Sm-Y-Cu-Bi compound Sm₃Y₂CuBi₃ (space group P6₃/mcm)
functional: PBEsol
Hubbard-I f-to-conduction-band excitation energy: 5.4 eV

EuOI (space group P4/nmm)
functional: PBEsol
Hubbard-I f-to-conduction-band excitation energy: 8.3 eV